- YGa<sub>2</sub>N<sub>3</sub> in C2/c, monoclinic: DFT-PBEsol cell volume (24 atoms) 270.2 Å³, volume per atom 11.26 Å³
- Pd<sub>6</sub>AgAlGa in Fmm2, orthorhombic: DFT-PBEsol unit cell volume 524.1 Å³, number of atoms in the cell 36, volume per atom 14.56 Å³
- NiCuAl<sub>2</sub> in P4/mmm, tetragonal: DFT-PBEsol volume of the conventional unit cell 49.00 Å³, number of atoms in the cell 4
- NbMo<sub>2</sub>Pt in P4/mmm, tetragonal: TM unit-cell volume (4 atoms) 63.49 Å³
- 1H-CaAlSi in P-6m2: DFT-r2SCAN unit cell volume 66.93 Å³, number of atoms in the cell 3
- ordered HgSn<sub>2</sub>Te<sub>0.5</sub>S<sub>0.5</sub>Se<sub>2</sub> in Cmmm, orthorhombic: DFT-r2SCAN conventional cell volume 634.1 Å³, number of atoms in the cell 24
- SnPN<sub>3</sub> in P2<sub>1</sub>, monoclinic: DFT-r2SCAN cell volume 135.7 Å³, number of atoms in the cell 10, volume per atom 13.57 Å³
- In2Ga3P5 in Imm2: r²SCAN+D4 unit-cell volume 441.6 Å³, number of formula units Z 2